Calculations on MgNi2RhB (space group P4/mmm, #123) with r2SCAN meta-GGA yield a rigidity modulus of 89.6 GPa, a modulus of elasticity of 230 GPa, a ν of 0.28, a ρ_calc of 7.12 g/cm3, a bulk modulus of 176 GPa and an A_U of 0.82. Calculations on CdBeSeTe (space group P3m1, #156) with revM06 yield a calculated E_g^dir of 2.818 eV. With r²SCAN+U and HSE06, we obtain for NaVO(PO4) (space group Pnma) a static dielectric constant κ of 8.6. With r2SCAN meta-GGA, we obtain for V6FeRu5 (space group Immm, #71) an average volume per atom of 13.3 Å³/atom. With r2SCAN meta-GGA, we obtain for Ag2CrF8 (space group P-1, #2) a maximum sphere-projected spin moment of 1.41 μB. With HSE06 hybrid DFT, we obtain for Tm2Ge2O7 (space group P4_12_12, #92) a ρ_calc of 7.11 g/cm3 and a ΔE vs. competing phases of -43 meV per atom. With r2SCAN meta-GGA, we obtain for Rh2CrGa (space group I4/mmm, #139) a ρλ along the worst axis of 41.8 ×10⁻¹⁶ Ω m². Calculations on the (111) surface of Mn3Pt (space group Pm-3m) (4.1 Å film) with mBEEF (remark: doubtful) yield a WF of 4.85 eV.